DFT results

DFT (r2SCAN) gives Cu1 Hf1 Sc1 in C2/m, #12 a computed band-gap energy of 0.00 eV.
DFT (r2SCAN) gives Ba2SrO3 in Cmcm (at 1.5 GPa) a computed band-gap energy of 3.07 eV.